Computed values

Calculations on rhenium triboride in P-6m2, no. 187 with PBEsol with the coupling to phonons yield a Sommerfeld coefficient of 1.89 mJ/(mol K²).

With DFT-r2SCAN, we obtain for sodium hydroxide in Imm2, no. 44 a density ρ of 2.27 g/cm3, an energy relative to competing phases of 41 meV per atom and a cohesion energy of 3.48 eV per atom. In experiments on NaOH (Cmcm), the density is 2.03 g/cm³ and the cohesive energy is 999.75 kJ/mol (enthalpy of atomisation at 298.15 K).

With DFT-PBE, we obtain for calcium bromide chloride in F-43m, no. 216 a ΔE_f of -2.3 eV per atom.

With DFT-PBE, we obtain for antiperovskite manganese copper nitride in Pm-3m, no. 221 a density ρ of 7.15 g/cm3, an energy relative to competing phases of 27 meV per atom, a cohesion energy of 4.25 eV per atom and a Fermi-level density of states of 0.89 per eV per atom.